Calculated properties

LiCaYF6 (P-6, no. 174) | r²SCAN | unit-cell volume (9 atoms) 104.4 Å³ | volume per atom 11.60 Å³
CsTlBrF2 (Imm2, no. 44) | PET-MAD-S 1.6 (machine-learned potential) | unit-cell volume 555.0 Å³ | number of formula units Z 4
YZn3As3 (P63/mmc, no. 194) | HSE | unit-cell volume (14 atoms) 302.7 Å³ | volume per atom 21.62 Å³
h-ScN (P63/mmc, no. 194) | GGA-PBEsol | unit-cell volume (4 atoms) 52.86 Å³
Cu2HgSnTeS3 (Cm) | r²SCAN | unit-cell volume 374.1 Å³ | number of formula units Z 2
A15 V3Ge | rVV10 | unit-cell volume 110.0 Å³ | number of atoms in the cell 8 | volume per atom 13.76 Å³
LaPdGa (P-62m, no. 189) | r²SCAN | unit-cell volume (9 atoms) 195.2 Å³
CaB2GeO6 (R-3, no. 148) | r²SCAN | unit-cell volume (hexagonal axes, Z = 3) 301.6 Å³
VS2 (P-3m1, no. 164) | PBE+D3(BJ) | unit-cell volume (3 atoms) 47.95 Å³
LaCu3Cr4O12 (Im-3) | r²SCAN | unit-cell volume (40 atoms) 389.2 Å³
Zr3MoW (Cmcm) | PET-MAD-S 1.6 (machine-learned potential) | unit-cell volume 398.3 Å³ | number of atoms in the cell 20 | volume per atom 19.91 Å³
ZrTiFeAl3 (R3m, no. 160) | PET-OMat-S (machine-learned potential) | unit-cell volume (hexagonal axes, Z = 3) 288.2 Å³
MoHfP2 (P-3m1, no. 164) | GGA-PBE | unit-cell volume (Z = 1) 64.36 Å³ | volume per atom 16.09 Å³
Sc3Al2InN6 (C2/m, no. 12) | GGA-PBEsol | unit-cell volume 253.4 Å³ | number of atoms in the cell 24
Sc4CBr5 (C2/m, no. 12) | r²SCAN+rVV10 | unit-cell volume (Z = 2) 443.4 Å³
PdAgCuO4 (Imma, no. 74) | MACE-MPA-0 (machine-learned potential) | unit-cell volume 347.4 Å³ | number of atoms in the cell 28 | volume per atom 12.41 Å³
Hf3CN2 (I4/mmm) | LDA | unit-cell volume 135.6 Å³ | number of formula units Z 2 | volume per atom 11.30 Å³
MgCd2ZnS4 (R3m) | r²SCAN | unit-cell volume (hexagonal axes) 557.4 Å³ | number of formula units Z 3
Sr2Hg2InGa5 (C2, no. 5) | r²SCAN | unit-cell volume 464.9 Å³ | number of formula units Z 2
Pb2Hg2SeTe3 (R-3m, no. 166) | r²SCAN | unit-cell volume (hexagonal axes) 722.5 Å³ | number of formula units Z 3
Sr2HfTiO6 (Pmm2, no. 25) | MACE-MPA-0 (machine-learned potential) | unit-cell volume 134.0 Å³ | number of formula units Z 1
Co3AsP (Amm2, no. 38) | r²SCAN+rVV10 | unit-cell volume (20 atoms) 249.4 Å³ | volume per atom 12.47 Å³
U3P3S (C2, no. 5) | r²SCAN | unit-cell volume 581.8 Å³ | number of atoms in the cell 28
ZrSi (Cmmm) | PET-OMat-S (machine-learned potential) | unit-cell volume 72.78 Å³ | number of atoms in the cell 4
SrPt2SnAs (P21/m, no. 11) | r²SCAN | unit-cell volume (Z = 2) 214.0 Å³
Sr16Zr7TeO32 (P1, no. 1) | r²SCAN0 | unit-cell volume (Z = 1) 858.5 Å³
La2WO5(O2) (P1, no. 1) | r²SCAN+rVV10 | unit-cell volume 278.4 Å³ | number of formula units Z 2
Rb3KZn2Pb2 (Pm, no. 6) | r²SCAN | unit-cell volume 316.4 Å³ | number of formula units Z 1
MnScO3 (P21/c) | r²SCAN+U+rVV10 | unit-cell volume (Z = 4) 208.0 Å³
ZrP2 (P6/mmm, no. 191) | MACE-MPA-0 (machine-learned potential) | unit-cell volume 50.19 Å³ | number of formula units Z 1
antiperovskite Y3AlC | r²SCAN | unit-cell volume 116.8 Å³ | number of formula units Z 1
ordered K2Se0.5Te0.5 (R-3m, no. 166) | GGA-PBEsol | unit-cell volume (hexagonal axes, 18 atoms) 728.8 Å³